Calculated properties

| Crystal | Space group | System | expt. | Theory | Result |
|---|---|---|---|---|---|
| orthorhombic BeSnAsP | I2$_{1}$2$_{1}$2$_{1}$, #24 | at T = 300 K | - | r²SCAN | a-axis lattice thermal conductivity 25 W m⁻¹ K⁻¹; κ$_{lat}$ (b axis) 26 W m⁻¹ K⁻¹; lattice thermal conductivity along the c axis 23 W m⁻¹ K⁻¹ |
| orthorhombic Cs$_{3}$Na$_{2}$SnP$_{3}$ | Cmce, #64 | at T = 300 K | - | r²SCAN+rVV10 | lattice thermal conductivity 0.90 W m⁻¹ K⁻¹; lattice contribution to thermal conductivity in the isotopically pure limit 0.90 W m⁻¹ K⁻¹; phonon thermal conductivity κ$_{ph}$ in grains of size 100 nm 0.70 W m⁻¹ K⁻¹; thermal diffusivity due to phonons 0.71 mm²/s; isochoric heat capacity per unit volume 1.27 MJ/(m³ K); heat-capacity-weighted relative anharmonic linewidth (% of phonon frequency) 2.3 |
| wurtzite AlSb | - | at T = 300 K | AlSb (F-43m): thermal conductivity = 0.56 W/(cm K) | r²SCAN+rVV10 | lattice thermal conductivity 45 W m⁻¹ K⁻¹; lattice contribution to thermal conductivity in the isotopically pure limit 47 W m⁻¹ K⁻¹; phonon thermal conductivity κ$_{ph}$ in grains of size 100 nm 15 W m⁻¹ K⁻¹; thermal diffusivity due to phonons 35 mm²/s; isochoric heat capacity per unit volume 1.29 MJ/(m³ K); heat-capacity-weighted relative anharmonic linewidth (% of phonon frequency) 0.20 |
| monoclinic CaAsP | Pm, #6 | at T = 300 K | - | r²SCAN | a-axis lattice thermal conductivity 2.8 W m⁻¹ K⁻¹; κ$_{lat}$ (b axis) 7.3 W m⁻¹ K⁻¹; lattice thermal conductivity along the c axis 2.6 W m⁻¹ K⁻¹ |
| orthorhombic Sr$_{2}$BN$_{2}$Cl | Pnma, #62 | at T = 300 K | - | r²SCAN | a-axis lattice thermal conductivity 1.7 W m⁻¹ K⁻¹; κ$_{lat}$ (b axis) 3.5 W m⁻¹ K⁻¹; lattice thermal conductivity along the c axis 1.5 W m⁻¹ K⁻¹ |
| monoclinic PtGeSeS$_{2}$ | C2/m, #12 | at T = 300 K | - | r²SCAN+rVV10 | a-axis lattice thermal conductivity 2.0 W m⁻¹ K⁻¹; κ$_{lat}$ (b axis) 46 W m⁻¹ K⁻¹; lattice thermal conductivity along the c axis 1.6 W m⁻¹ K⁻¹ |
| tetragonal Mg$_{3}$CdTe$_{4}$ | P$\bar{4}$m2, #115 | at T = 300 K | - | r²SCAN+rVV10 | a-axis lattice thermal conductivity 6.6 W m⁻¹ K⁻¹; κ$_{lat}$ (b axis) 6.6 W m⁻¹ K⁻¹; lattice thermal conductivity along the c axis 4.8 W m⁻¹ K⁻¹ |
| orthorhombic GeVO$_{4}$ | Cmmm, #65 | at T = 600 K | - | r²SCAN+U | lattice thermal conductivity 13 W m⁻¹ K⁻¹; lattice contribution to thermal conductivity in the isotopically pure limit 13 W m⁻¹ K⁻¹; phonon thermal conductivity κ$_{ph}$ in grains of size 100 nm 9.6 W m⁻¹ K⁻¹; thermal diffusivity due to phonons 3.2 mm²/s; isochoric heat capacity per unit volume 3.92 MJ/(m³ K); heat-capacity-weighted relative anharmonic linewidth (% of phonon frequency) 3.1 |
| monoclinic BaSiO$_{3}$ | C2/c, #15 | at T = 600 K | - | r²SCAN | a-axis lattice thermal conductivity 1.4 W m⁻¹ K⁻¹; κ$_{lat}$ (b axis) 1.4 W m⁻¹ K⁻¹; lattice thermal conductivity along the c axis 1.6 W m⁻¹ K⁻¹ |
| monoclinic NdEr$_{3}$S$_{6}$ | P2$_{1}$/m, #11 | at T = 600 K | - | r²SCAN | lattice thermal conductivity 1.8 W m⁻¹ K⁻¹; lattice contribution to thermal conductivity in the isotopically pure limit 1.8 W m⁻¹ K⁻¹; phonon thermal conductivity κ$_{ph}$ in grains of size 100 nm 1.4 W m⁻¹ K⁻¹; thermal diffusivity due to phonons 1.0 mm²/s; isochoric heat capacity per unit volume 1.75 MJ/(m³ K); heat-capacity-weighted relative anharmonic linewidth (% of phonon frequency) 3.8 |
| trigonal Sc$_{4}$In$_{2}$O$_{9}$ | P$\bar{3}$c1, #165 | at T = 300 K | - | r²SCAN | a-axis lattice thermal conductivity 9.5 W m⁻¹ K⁻¹; κ$_{lat}$ (b axis) 9.5 W m⁻¹ K⁻¹; lattice thermal conductivity along the c axis 10 W m⁻¹ K⁻¹ |
| tetragonal BaDy$_{2}$PdO$_{5}$ | P4/mbm, #127 | at T = 300 K | - | r²SCAN | a-axis lattice thermal conductivity 2.9 W m⁻¹ K⁻¹; κ$_{lat}$ (b axis) 2.9 W m⁻¹ K⁻¹; lattice thermal conductivity along the c axis 3.9 W m⁻¹ K⁻¹ |